DFT (r2SCAN) run on Sr3AgAu3 [C2/m] finished: E_hull = 18 meV per atom, cohesive energy = 3.34 eV/atom, N(EF) = 0.50 per eV per atom, bare linear specific-heat coefficient γb = 8.33 mJ/(mol K²), density ρ = 8.21 g/cc, ΔEf with SOC = -0.696 eV/atom
DFT (r2SCAN) run on Cr2N [I4_1/amd] finished: E_hull = 153 meV per atom, cohesive energy = 4.34 eV/atom, N(EF) = 0.61 per eV per atom, bare linear specific-heat coefficient γb = 4.32 mJ/(mol K²), density ρ = 5.76 g/cc [observed: Cr2N (hexagonal, P-31m): cohesive energy = 4.78 eV per atom (atomization enthalpy at 298 K, thermochemical cycle), density = 6.51 g/cm³ (theoretical)]
DFT (r2SCAN) run on Sc5TaRu6 [Cmmm] finished: E_hull = 0.0 meV per atom, cohesive energy = 6.12 eV/atom, N(EF) = 0.57 per eV per atom, bare linear specific-heat coefficient γb = 16.2 mJ/(mol K²), density ρ = 8.68 g/cc, ΔEf with SOC = -0.630 eV/atom
PBEsol+DMFT run on VTe2 [P-6m2] finished: coefficient of the T-linear term in the electronic heat capacity = 20.697 mJ/(mol K²)
DFT (PBEsol) run on Zr2HfGeO8 [I-4] finished: average linear CTE at 300 K = 6.165 ppm/K, average Grüneisen parameter at 300 K = 1.409, Cp at 300 K = 223.9 J/(mol K), entropy at 298.15 K = 209.6 J/(mol K)
DFT (r2SCAN) run on DyIrGe [Pnma] (remark: 4f levels left out) finished: E_hull = 0.0 meV per atom, N(EF) = 0.32 per eV per atom, bare linear specific-heat coefficient γb = 2.28 mJ/(mol K²), density ρ = 12.76 g/cc, ΔEf with SOC = -1.035 eV/atom
DFT (r2SCAN) run on Nb4CoP [P4/mcc] finished: CV at 50 K = 27.0 J/(mol K), CV at 100 K = 81.6 J/(mol K), CV at 200 K = 124.8 J/(mol K), CV at 298 K = 137.4 J/(mol K), CV at 600 K = 146.4 J/(mol K), CV at 1000 K = 148.8 J/(mol K)
r2SCAN+DMFT at 600 K with a fixed double counting run on Hf2NiAl8 [P4/mmm] finished: smaller of the magnetic-ion shares of the valence and conduction band edge states in DMFT, taken as 0 when no gap exists or a wide band sets it = 0.00 %, electronic heat capacity coefficient by DMFT = 10.2 mJ/(mol K²)
DFT (r2SCAN) run on TiNiSi4 [R-3m] finished: frequency of the lowest Γ-point optical mode (negative values denote imaginary frequencies) = 154.9 cm^-1, average linear CTE at 300 K = 8.498 ppm/K, linear thermal expansion coefficient perpendicular to the c axis at 300 K = 7.960 ppm/K, CTE ∥ c at 300 K = 9.572 ppm/K, average Grüneisen parameter at 300 K = 1.479, Cp at 300 K = 129.36 J/(mol K)
DFT (r2SCAN) run on SrRu2Ge2 [I4/mmm] finished: E_hull = 0.0 meV per atom, cohesive energy = 4.98 eV/atom, N(EF) = 0.36 per eV per atom, bare linear specific-heat coefficient γb = 4.25 mJ/(mol K²), density ρ = 7.50 g/cc
PBEsol+DMFT run on CaCo2SiSb [I4mm] finished: coefficient of the T-linear term in the electronic heat capacity = 11.525 mJ/(mol K²)
DFT (r2SCAN) run on Ba5SnGe2 [I4/mcm] finished: E_hull = 0.0 meV per atom, cohesive energy = 3.36 eV/atom, N(EF) = 0.24 per eV per atom, bare linear specific-heat coefficient γb = 4.56 mJ/(mol K²), density ρ = 4.91 g/cc, ΔEf with SOC = -0.713 eV/atom
DFT (r2SCAN) run on Cr4Ni15Ga [P4/mmm] finished: E_hull = 17 meV per atom, cohesive energy = 4.37 eV/atom, N(EF) = 1.01 per eV per atom, bare linear specific-heat coefficient γb = 47.6 mJ/(mol K²), density ρ = 8.75 g/cc
r2SCAN+rVV10 run on CoV2S6 [C2/m] finished: CV at 50 K = 27.0 J/(mol K), CV at 100 K = 86.4 J/(mol K), CV at 200 K = 164.7 J/(mol K), CV at 298 K = 193.5 J/(mol K), CV at 600 K = 216.0 J/(mol K), CV at 1000 K = 221.4 J/(mol K)
DFT (r2SCAN) run on Ag6Au2Sb [Immm] finished: E_hull = 62 meV per atom, cohesive energy = 2.95 eV/atom, N(EF) = 0.28 per eV per atom, bare linear specific-heat coefficient γb = 5.85 mJ/(mol K²), density ρ = 11.72 g/cc, ΔEf with SOC = 0.012 eV/atom
PBEsol+DMFT run on Hf2Ru6C [Fm-3m] finished: coefficient of the T-linear term in the electronic heat capacity = 17.856 mJ/(mol K²)
DFT (r2SCAN) run on Ti3Ta2Nb3 [Immm] finished: E_hull = 79 meV per atom, cohesive energy = 6.08 eV/atom, N(EF) = 1.40 per eV per atom, bare linear specific-heat coefficient γb = 26.40 mJ/(mol K²), density ρ = 9.14 g/cc, ΔEf with SOC = 0.073 eV/atom
DFT (r2SCAN) run on VFeP [Pnma] finished: E_hull = 0.0 meV per atom, cohesive energy = 4.95 eV/atom, N(EF) = 0.24 per eV per atom, bare linear specific-heat coefficient γb = 1.65 mJ/(mol K²), density ρ = 6.77 g/cc
PBEsol+DMFT run on PdPtH6 [R-3] finished: coefficient of the T-linear term in the electronic heat capacity = 2.392 mJ/(mol K²)
DFT (r2SCAN) run on La21Fe8Si7C12 [Fm-3m] finished: E_hull = 7 meV per atom, cohesive energy = 5.49 eV/atom, N(EF) = 0.36 per eV per atom, bare linear specific-heat coefficient γb = 41.3 mJ/(mol K²), density ρ = 5.84 g/cc
DFT (r2SCAN) run on BaMgSn [Pnma] finished: entropy of lattice vibrations at 50 K = 21.3 J/(mol K), entropy of lattice vibrations at 100 K = 54.0 J/(mol K), entropy of lattice vibrations at 200 K = 99.0 J/(mol K), entropy of lattice vibrations at 298 K = 127.5 J/(mol K), entropy of lattice vibrations at 600 K = 178.8 J/(mol K), entropy of lattice vibrations at 1000 K = 216.9 J/(mol K)
DFT (r2SCAN) run on Ba4Zn [I4/mmm] finished: E_hull = 7 meV per atom, cohesive energy = 2.01 eV/atom, N(EF) = 0.97 per eV per atom, bare linear specific-heat coefficient γb = 11.40 mJ/(mol K²), density ρ = 3.89 g/cc
DFT (r2SCAN) run on Mg2Ag4Zn5 [Fmmm] finished: E_hull = 73 meV per atom, cohesive energy = 2.07 eV/atom, N(EF) = 0.30 per eV per atom, bare linear specific-heat coefficient γb = 7.9 mJ/(mol K²), density ρ = 6.78 g/cc
DFT (r2SCAN) run on V2PtSi2 [P4/mbm] finished: E_hull = 58 meV per atom, cohesive energy = 5.51 eV/atom, N(EF) = 0.15 per eV per atom, bare linear specific-heat coefficient γb = 1.75 mJ/(mol K²), density ρ = 8.32 g/cc, ΔEf with SOC = -0.630 eV/atom
DFT (r2SCAN) run on Ca6PdAg5 [Cmmm] finished: E_hull = 32 meV per atom, cohesive energy = 2.92 eV/atom, N(EF) = 0.72 per eV per atom, bare linear specific-heat coefficient γb = 20.4 mJ/(mol K²), density ρ = 5.02 g/cc
DFT (r2SCAN) run on SrMoN3 [P1] finished: CV at 50 K = 17.0 J/(mol K), CV at 100 K = 42.5 J/(mol K), CV at 200 K = 75.0 J/(mol K), CV at 298 K = 93.0 J/(mol K), CV at 600 K = 113.5 J/(mol K), CV at 1000 K = 120.5 J/(mol K)
PBEsol+DMFT run on Y5Nb2O12 [C2/m], under biaxial strain of +1% in the (001) plane finished: coefficient of the T-linear term in the electronic heat capacity = 4.58 mJ/(mol K²)
DFT (r2SCAN) run on TiTaB3 [Cmcm] finished: E_hull = 16 meV per atom, cohesive energy = 7.25 eV/atom, N(EF) = 0.15 per eV per atom, bare linear specific-heat coefficient γb = 1.70 mJ/(mol K²), density ρ = 9.02 g/cc, ΔEf with SOC = -1.008 eV/atom
DFT (r2SCAN) run on Sr2Cu5Au12 [R-3m] finished: E_hull = 36 meV per atom, cohesive energy = 3.66 eV/atom, N(EF) = 0.27 per eV per atom, bare linear specific-heat coefficient γb = 12.2 mJ/(mol K²), density ρ = 13.7 g/cc, ΔEf with SOC = -0.294 eV/atom
r2SCAN+rVV10 run on amorphous Ge49Se51 (remark: a learned potential made the glass) finished: lattice vibrational entropy at 300 K = 4.82 k_B per atom, ZPE = 26.3 meV per atom
PBEsol+DMFT run on Ca2Mn2P2N [C2/m] finished: coefficient of the T-linear term in the electronic heat capacity = 13.027 mJ/(mol K²)
PBEsol+DMFT run on Ti2Ag [Fmmm] finished: coefficient of the T-linear term in the electronic heat capacity = 5.463 mJ/(mol K²)